{"compound": "Li2SiF6", "space_group": "P321, No. 150", "method": "r2SCAN", "isochoric heat capacity (50 K) [J/(mol K)]": 19.8, "isochoric heat capacity (100 K) [J/(mol K)]": 60.3, "isochoric heat capacity (200 K) [J/(mol K)]": 129.6, "isochoric heat capacity (298 K) [J/(mol K)]": 167.4, "isochoric heat capacity (600 K) [J/(mol K)]": 206.1, "isochoric heat capacity (1000 K) [J/(mol K)]": 217.8}
{"compound": "PrRuSi2", "space_group": "P2_1/m, No. 11", "method": "r2SCAN", "isochoric heat capacity (50 K) [J/(mol K)]": 19.2, "isochoric heat capacity (100 K) [J/(mol K)]": 48.8, "isochoric heat capacity (200 K) [J/(mol K)]": 78.8, "isochoric heat capacity (298 K) [J/(mol K)]": 89.2, "isochoric heat capacity (600 K) [J/(mol K)]": 96.8, "isochoric heat capacity (1000 K) [J/(mol K)]": 98.8}
{"compound": "C4H10CdCl4F6N2", "space_group": "C2/c, No. 15", "method": "r²SCAN+rVV10", "isochoric heat capacity (50 K) [J/(mol K)]": 119, "isochoric heat capacity (100 K) [J/(mol K)]": 200, "isochoric heat capacity (200 K) [J/(mol K)]": 284, "isochoric heat capacity (298 K) [J/(mol K)]": 338, "isochoric heat capacity (600 K) [J/(mol K)]": 462, "isochoric heat capacity (1000 K) [J/(mol K)]": 548}
{"compound": "GaSnO(BO3)", "space_group": "Pnma, No. 62", "method": "r2SCAN", "isochoric heat capacity (50 K) [J/(mol K)]": 18.9, "isochoric heat capacity (100 K) [J/(mol K)]": 49.0, "isochoric heat capacity (200 K) [J/(mol K)]": 92.4, "isochoric heat capacity (298 K) [J/(mol K)]": 118.3, "isochoric heat capacity (600 K) [J/(mol K)]": 152.6, "isochoric heat capacity (1000 K) [J/(mol K)]": 165.2}
{"compound": "Y3CuSnS7", "space_group": "P6_3, No. 173", "method": "r2SCAN", "isochoric heat capacity (50 K) [J/(mol K)]": 77, "isochoric heat capacity (100 K) [J/(mol K)]": 166, "isochoric heat capacity (200 K) [J/(mol K)]": 247, "isochoric heat capacity (298 K) [J/(mol K)]": 274, "isochoric heat capacity (600 K) [J/(mol K)]": 293, "isochoric heat capacity (1000 K) [J/(mol K)]": 296}
{"compound": "NbN2F5", "space_group": "Imm2, No. 44", "method": "r²SCAN+rVV10", "isochoric heat capacity (50 K) [J/(mol K)]": 59.2, "isochoric heat capacity (100 K) [J/(mol K)]": 104.8, "isochoric heat capacity (200 K) [J/(mol K)]": 142.4, "isochoric heat capacity (298 K) [J/(mol K)]": 160.8, "isochoric heat capacity (600 K) [J/(mol K)]": 182.4, "isochoric heat capacity (1000 K) [J/(mol K)]": 190.4}
{"compound": "In2VTe4", "space_group": "P-3m1, No. 164", "method": "r²SCAN+rVV10", "isochoric heat capacity (50 K) [J/(mol K)]": 80.5, "isochoric heat capacity (100 K) [J/(mol K)]": 133.7, "isochoric heat capacity (200 K) [J/(mol K)]": 162.4, "isochoric heat capacity (298 K) [J/(mol K)]": 168.7, "isochoric heat capacity (600 K) [J/(mol K)]": 172.9, "isochoric heat capacity (1000 K) [J/(mol K)]": 174.3}
{"compound": "Co20Al3B6", "space_group": "Fm-3m, No. 225", "method": "r2SCAN", "isochoric heat capacity (50 K) [J/(mol K)]": 72, "isochoric heat capacity (100 K) [J/(mol K)]": 273, "isochoric heat capacity (200 K) [J/(mol K)]": 508, "isochoric heat capacity (298 K) [J/(mol K)]": 606, "isochoric heat capacity (600 K) [J/(mol K)]": 690, "isochoric heat capacity (1000 K) [J/(mol K)]": 710}
{"compound": "LaAgSe2", "space_group": "P21/c", "method": "r²SCAN+rVV10", "isochoric heat capacity (50 K) [J/(mol K)]": 46.8, "isochoric heat capacity (100 K) [J/(mol K)]": 78.4, "isochoric heat capacity (200 K) [J/(mol K)]": 93.6, "isochoric heat capacity (298 K) [J/(mol K)]": 96.8, "isochoric heat capacity (600 K) [J/(mol K)]": 99.2, "isochoric heat capacity (1000 K) [J/(mol K)]": 99.6}
{"compound": "K3(CO3)F", "space_group": "R-3c, No. 167", "method": "r2SCAN", "isochoric heat capacity (50 K) [J/(mol K)]": 48.0, "isochoric heat capacity (100 K) [J/(mol K)]": 101.6, "isochoric heat capacity (200 K) [J/(mol K)]": 137.6, "isochoric heat capacity (298 K) [J/(mol K)]": 153.6, "isochoric heat capacity (600 K) [J/(mol K)]": 179.2, "isochoric heat capacity (1000 K) [J/(mol K)]": 190.4}
{"compound": "Ca2AlF8", "space_group": "C2/m, No. 12", "method": "r2SCAN", "isochoric heat capacity (50 K) [J/(mol K)]": 35, "isochoric heat capacity (100 K) [J/(mol K)]": 104, "isochoric heat capacity (200 K) [J/(mol K)]": 192, "isochoric heat capacity (298 K) [J/(mol K)]": 229, "isochoric heat capacity (600 K) [J/(mol K)]": 262, "isochoric heat capacity (1000 K) [J/(mol K)]": 270}
{"compound": "SrSnSi3O9", "space_group": "P-6c2, No. 188", "method": "r2SCAN", "isochoric heat capacity (50 K) [J/(mol K)]": 35, "isochoric heat capacity (100 K) [J/(mol K)]": 92, "isochoric heat capacity (200 K) [J/(mol K)]": 175, "isochoric heat capacity (298 K) [J/(mol K)]": 228, "isochoric heat capacity (600 K) [J/(mol K)]": 302, "isochoric heat capacity (1000 K) [J/(mol K)]": 330}